Crystal & Space group & Case & Method & Remark & Result \\
\hline
ordered In$_{0.875}$Al$_{0.125}$As & F$\bar{4}$3m & In vacancy, position 4a, x/a = 0, y/b = 0, z/c = 0 & r2SCAN+rVV10 with HSE06 band edges & further charges may be stable & transition level above valence band (+1/-2) 0.60 eV; transition level below conduction band (+1/-2) 0.09 eV; transition level above valence band (-2/-3) 0.61 eV; transition level below conduction band (-2/-3) 0.08 eV \\
ZrO$_2$ (zirconium dioxide) & Pca2$_1$ & C incorporated on the Zr sublattice & HSE06 & further charges may be stable & transition level above valence band (+4/+2) 0.79 eV; transition level below conduction band (+4/+2) 4.71 eV; transition level above valence band (+2/0) 0.97 eV; transition level below conduction band (+2/0) 4.54 eV; transition level above valence band (0/-2) 4.25 eV; transition level below conduction band (0/-2) 1.25 eV \\
SnTiBa$_2$O$_6$ & Fm$\bar{3}$m & F incorporated on the O sublattice & r2SCAN with HSE06 band edges & further charges may be stable & transition level above valence band (+1/0) 3.61 eV; transition level below conduction band (+1/0) 0.87 eV \\
Ag$_2$CaO$_4$ & I4$_1$/a & La incorporated on the Ca sublattice & DD-RSH-CAM & further charges may be stable & transition level above valence band (+1/0) 2.54 eV; transition level below conduction band (+1/0) 0.43 eV \\
ordered Sr$_{0.25}$Ca$_{0.75}$Te & Cmmm & H in an interstitial position & r2SCAN+rVV10 with HSE06 band edges & - & transition level above valence band (+1/-1) 1.01 eV; transition level below conduction band (+1/-1) 1.31 eV \\
Bi$_2$Se$_2$S & R3m & Sn incorporated on the Bi sublattice, position 3a, x/a = 0, y/b = 0, z/c = 0.2 & r2SCAN+rVV10 with HSE06 band edges & further charges may be stable & transition level above valence band (+1/-1) 0.76 eV; transition level below conduction band (+1/-1) 0.35 eV \\
Sr2CaWO6 & I4/m & Sr on Ca's site & HSE06 & The perfect crystal gains by a distortion that a defect or a carrier set off in another calculation, so it is probably unstable at 0 K, and these numbers are for the undistorted form & transition level above valence band (+1/0) 1.06 eV; transition level below conduction band (+1/0) 3.47 eV \\
PdLa$_2$BaO$_5$ & P4/mbm & K incorporated on the Ba sublattice & HSE06 & further charges may be stable & transition level above valence band (0/-1) 0.41 eV; transition level below conduction band (0/-1) 3.87 eV \\
InSb$_2$S$_4$Cl & C2/m & In antisite on the Sb site, atomic position 4i: 0.45, 0, 0.22 & HSE06 & further charges may be stable & transition level above valence band (0/-2) 1.59 eV; transition level below conduction band (0/-2) 0.61 eV \\
InGaZnO4 & P2/m & Sn on In's site next to a vacancy of O, an ordered alloy & HSE06 & - & transition level above valence band (+3/+1) 2.14 eV; transition level below conduction band (+3/+1) 0.85 eV \\
GeSb4S7 & P21/m & Te on Sb's site, site 2e at 0.42 0.25 0.88 & DD-RSH-CAM & - & transition level above valence band (+1/-1) 1.18 eV; transition level below conduction band (+1/-1) 0.43 eV \\
ordered Mg$_{0.75}$Zn$_{0.25}$Se & P$\bar{4}$3m & Al incorporated on the Mg sublattice & DD-RSH-CAM & - & transition level above valence band (+1/0) 4.07 eV; transition level below conduction band (+1/0) 0.05 eV; transition level above valence band (0/-1) 4.08 eV; transition level below conduction band (0/-1) 0.04 eV \\
Ca3Al2P4 & C2/c & interstitial Al & r2SCAN with HSE06 band edges & - & transition level above valence band (+3/+2) 1.00 eV; transition level below conduction band (+3/+2) 0.93 eV; transition level above valence band (+2/+1) 1.31 eV; transition level below conduction band (+2/+1) 0.62 eV; transition level above valence band (+1/0) 1.53 eV; transition level below conduction band (+1/0) 0.40 eV \\
clinoenstatite (magnesium metasilicate) & - & P incorporated on the Si sublattice, crystallographic site 4e, x/a = 0.05, y/b = 0.16, z/c = 0.82 & r2SCAN with HSE06 band edges & - & transition level above valence band (+1/-1) 4.88 eV; transition level below conduction band (+1/-1) 1.85 eV \\
Sr3B6O11F2 & P21 & Cl on O's site, site 2a at 0.05 0.48 0.45 & r2SCAN with HSE06 band edges & - & transition level above valence band (+1/-1) 4.75 eV; transition level below conduction band (+1/-1) 2.50 eV \\
Mg$_2$Li$_2$P$_3$O$_9$N & P2$_1$3 & S incorporated on the O sublattice, 12b position, fractional coordinates 0.01, 0.89, 0.21 & r2SCAN with HSE06 band edges & further charges may be stable & transition level above valence band (+1/0) 1.64 eV; transition level below conduction band (+1/0) 5.82 eV \\
CaTe$_2$O$_5$ & P2$_1$/c & O vacancy, crystallographic site 4e, x/a = 0.48, y/b = 0.61, z/c = 0.09 & DD-RSH-CAM & further charges may be stable & transition level above valence band (+2/0) 3.24 eV; transition level below conduction band (+2/0) 2.95 eV \\
HfOS & P213 & Al on Hf's site & r2SCAN with HSE06 band edges & further charges may be stable & transition level above valence band (0/-1) 0.83 eV; transition level below conduction band (0/-1) 3.19 eV \\
CdBeS2 & I-42d & V on Cd's site & HSE06 & - & transition level above valence band (+1/0) 1.53 eV; transition level below conduction band (+1/0) 2.00 eV; transition level above valence band (0/-1) 3.51 eV; transition level below conduction band (0/-1) 0.01 eV \\
InCuGeSe$_4$ & I$\bar{4}$ & N incorporated on the Se sublattice & r2SCAN+rVV10 with HSE06 band edges & - & transition level above valence band (0/-1) 0.69 eV; transition level below conduction band (0/-1) 1.05 eV \\
MgAg$_2$SiSe$_3$S & Cm & N incorporated on the S sublattice & r2SCAN with HSE06 band edges & further charges may be stable & transition level above valence band (0/-1) 0.18 eV; transition level below conduction band (0/-1) 1.72 eV \\
BaSr2O3 & Immm & N on O's site, site 4j at 0.5 0 0.18 & r2SCAN with HSE06 band edges & - & transition level above valence band (+1/0) 0.91 eV; transition level below conduction band (+1/0) 3.01 eV; transition level above valence band (0/-1) 2.24 eV; transition level below conduction band (0/-1) 1.69 eV \\
BiZn2VO6 & P-1 & Sn on Bi's site & DD-RSH-CAM & further charges may be stable & transition level above valence band (+1/-1) 3.12 eV; transition level below conduction band (+1/-1) 2.06 eV \\
AuBaSF & Cmme & H in an interstitial position & r2SCAN with HSE06 band edges & - & transition level above valence band (+1/0) 1.36 eV; transition level below conduction band (+1/0) 0.99 eV; transition level above valence band (0/-1) 1.40 eV; transition level below conduction band (0/-1) 0.96 eV \\
KCuZrS3 & Cmcm & K vacancy & HSE06 & - & transition level above valence band (0/-1) 0.01 eV; transition level below conduction band (0/-1) 1.48 eV \\
PmPr$_2$Cs$_3$S$_6$ & C2/m & Pr vacancy & r2SCAN+rVV10 with HSE06 band edges & further charges may be stable; 4f levels left out & transition level above valence band (-2/-3) 1.49 eV; transition level below conduction band (-2/-3) 1.51 eV \\
Bi$_3$AcS$_6$ & P2$_1$/m & Eu incorporated on the Bi sublattice, crystallographic site 2e, x/a = 0.81, y/b = 0.25, z/c = 0.52 & r2SCAN+rVV10 with HSE06 band edges & - & transition level above valence band (0/-1) 1.08 eV; transition level below conduction band (0/-1) 0.96 eV \\
zinc blende aluminum arsenide & F$\bar{4}$3m & C incorporated on the As sublattice complexed with the Al vacancy & HSE06 & C_As–v_Al(0) can rearrange into a lower defect; C_As–v_Al can rearrange into a lower defect & transition level above valence band (0/-1) 0.37 eV; transition level below conduction band (0/-1) 1.72 eV \\
wurtzite beryllium oxide & P6$_3$mc & B incorporated on the Be sublattice complexed with the Be vacancy & PBE0 & - & transition level above valence band (+2/+1) 0.76 eV; transition level above valence band (+1/0) 1.57 eV; transition level above valence band (0/-1) 2.25 eV; transition level above valence band (-1/-3) 8.73 eV \\
Pt$_3$Ta$_2$Se$_8$ & Pbam & Pt interstitial & r2SCAN with HSE06 band edges & - & transition level above valence band (+1/0) 0.50 eV; transition level below conduction band (+1/0) 0.66 eV \\
Cu2ZnSnSe4 & I-42m & Al on Sn's site & r2SCAN with HSE06 band edges & - & transition level above valence band (0/-1) 0.05 eV; transition level below conduction band (0/-1) 0.56 eV \\
ordered Cd$_{0.25}$Zn$_{0.75}$S & P$\bar{4}$3m & S vacancy & r2SCAN with HSE06 band edges & further charges may be stable & transition level above valence band (+2/0) 1.45 eV; transition level below conduction band (+2/0) 1.49 eV; transition level above valence band (0/-2) 2.89 eV; transition level below conduction band (0/-2) 0.05 eV \\